Computed values

When H2 Pd1 Ra1 (P4/mbm, #127) is calculated with r2SCAN+rVV10, the total magnetic moment is 0.00 μB/formula unit.
When O6 Sc1 Ti3 (C2/m, #12) is calculated with r2SCAN+U, the total magnetic moment is 0.00 μB/formula unit.
We ran HISS on CoNi (Pm-3m) and found that its total magnetic moment is 2.70 μB/formula unit.
We ran r²SCAN on P1 Ti3 (P4$_{2}$/n, #86) and found that its total magnetic moment is 0.00 μB/formula unit.
When As2 Mg4 P1 Rb1 (P4/mmm, #123) is calculated with r2SCAN+rVV10, the total magnetic moment is 0.00 μB/formula unit.
When β-Al2TiO5 (Cmcm) is calculated with r²SCAN, the total magnetic moment is 0.00 μB/formula unit.
When Cs2NaSbCl6 double perovskite (Fm-3m, No. 225) is calculated with r2SCAN+rVV10, the total magnetic moment is 0.00 μB/formula unit.
When Al1 Ga1 Rh1 (F$\bar{4}$3m, #216) is calculated with r²SCAN, the total magnetic moment is 0.00 μB/formula unit.
When Ca1 La2 Ni1 O6 (P2$_{1}$/c, #14) is calculated with PBE, the total magnetic moment is 0.00 μB/formula unit.
We ran r²SCAN on Al2 C2 Y1 (P6$_{3}$/mmc, #194) (remark: the magnetic order is undecided) and found that its total magnetic moment is 0.37 μB/formula unit.
When Cs2 Rb1 Te2 (C2/m, #12) is calculated with r2SCAN+rVV10, the total magnetic moment is 0.00 μB/formula unit.
We ran PBE0 on Rb2ZrF6 (I4/m) and found that its total magnetic moment is 0.00 μB/formula unit.
We ran HSE06+D3 on S1 Se2 Tl6 (P31m, #157) and found that its total magnetic moment is 0.00 μB/formula unit.
We ran r²SCAN on Nb2 Ni1 S4 (C2/m, #12) and found that its total magnetic moment is 0.00 μB/formula unit.
When Cs2 H4 Mg1 (Pnma, #62) is calculated with r²SCAN, the total magnetic moment is 0.00 μB/formula unit.
When LuCu2Si2 (I4/mmm) is calculated with r2SCAN+rVV10, the total magnetic moment is 0.00 μB/formula unit.
We ran PBEsol on As1 Ca1 (P$\bar{6}$2m, #189) and found that its total magnetic moment is 0.00 μB/formula unit.
We ran r²SCAN on SrCu2Ga2 (I4/mmm) and found that its total magnetic moment is 0.00 μB/formula unit.
We ran r²SCAN on CaZn4 (I4/mmm) and found that its total magnetic moment is 0.00 μB/formula unit.
When In2 Se2 Te1 (P6$_{1}$, #169) is calculated with r2SCAN+rVV10, the total magnetic moment is 0.00 μB/formula unit.
We ran PBEsol on Co1 F3 Na1 (Pnma, #62) (remark: not the ground state) and found that its total magnetic moment is 3.0 μB/formula unit.
We ran PBEsol on Pd2AgH2 (I4/mmm) and found that its total magnetic moment is 0.00 μB/formula unit.
We ran r2SCAN+D4 on N1 O4 Pr1 (Pcca, #54) (remark: 4f moments left out) and found that its total magnetic moment is 0.00 μB/formula unit.
We ran r²SCAN on Cu5ScO4 (P21/c) and found that its total magnetic moment is 0.00 μB/formula unit.
We ran r²SCAN on F4 Li1 Zn1 (P2$_{1}$/c, #14) and found that its total magnetic moment is 1.00 μB/formula unit.
When Al1 Ga1 Pt1 (P4/nmm, #129) is calculated with r²SCAN, the total magnetic moment is 0.00 μB/formula unit.
When Cr1 Cs1 Se2 (R$\bar{3}$m, #166) is calculated with r2SCAN+rVV10 (remark: other calculations of this phase find no net moment), the total magnetic moment is 3.0 μB/formula unit.
When Cd1 Hg2 Mn2 O5 (R3m, #160) is calculated with PBEsol (remark: another spin order may be lower), the total magnetic moment is 8.99 μB/formula unit.
We ran HSE06 on Ca6 Ge1 O8 (Fm$\bar{3}$m, #225) and found that its total magnetic moment is 0.00 μB/formula unit.
We ran r²SCAN on As2 Fe5 Sb2 (Imm2, #44) (remark: another spin order may be lower) and found that its total magnetic moment is 12.26 μB/formula unit.
When Al4 Fe1 La2 Ni2 Ru1 (P$\bar{4}$m2, #115) is calculated with PBEsol (remark: another spin order may be lower), the total magnetic moment is 1.38 μB/formula unit.
We ran r²SCAN on K3 O8 V3 (P$\bar{3}$m1, #164) and found that its total magnetic moment is 0.00 μB/formula unit.